Calculated properties

Formula, Symmetry, System, Method, Vacuum work function [eV]
hexagonal Zn2Ni3O8, P63mc, "(10-10) facet, a half-occupied layer of O termination above O", r2SCAN+U, 6.76
hexagonal La2Rh3Ge, P63/mmc, "(10-10) facet, film 9.7 angstroms in thickness", DFT-PBEsol, 2.98
HoGa2, P6/mmm, "(0001) surface, ending in 2 Ga over Ho", DFT-r2SCAN, 4.32
tetragonal SrCoZn2Ga, P4/mmm, "(110) facet, SrCoGa termination above 2 Zn", DFT-r2SCAN, 3.16
ZrCu, Cm, "(110) surface, ending in Cu over Zr and Zr", DFT-r2SCAN, 3.95
PdBi, P63/mmc, (11-20) surface, r2SCAN+rVV10, 4.44
orthorhombic Co3Pt5, Cmmm, "(110) facet, a half-occupied layer of CoPt termination above 2 Pt", DFT-r2SCAN, 5.05
monoclinic YC, C2/m, "(010) facet, film 3.5 angstroms in thickness", DFT-r2SCAN, 2.67
CuPd2Ir3O6, P-3m1, (10-11) surface, DFT-r2SCAN, 5.65
Ba2PtPd, -, "(100) film, about 11 Å thick (on the ordered crystal's own axes), with Ni for the outermost Pd", DFT-PBEsol, 2.42
orthorhombic PbBi, Cmcm, (061) facet, optB86b-vdW, 4.06
beta1-NiZn, P4/mmm, "(201) surface, no spin", DFT-r2SCAN, 4.33